Compound	Space group	Method	Remark	Result
orthorhombic KW19N30	Amm2	DFT-r2SCAN	-	total magnetic moment per formula unit 0.00 μ_B
tetragonal CaRh2As2	I4/mmm	revTPSS	-	M_tot 0.00 μB per formula unit
cubic perovskite rubidium cobalt fluoride	-	r²SCAN+U	in its own antiferromagnetic order	total magnetic moment per formula unit 0.00 μB
Rb2LiWBr6	R3m	DFT-r2SCAN	-	net moment 0.00 μB/formula unit
tetragonal Ti2Co2SnTe	I-42d	DFT-r2SCAN	-	magnetic moment 0.00 μB per formula unit
tetragonal BaMg2P2	I4/mmm	LAK	-	magnetic moment 0.00 μB/formula unit
orthorhombic Cs4NbInP4	P21212	DFT-r2SCAN	-	magnetic moment 0.00 μB per formula unit
hexagonal Mn6NiBi2	P-62m	DFT-r2SCAN	doubtful	M_tot 0.44 μB per formula unit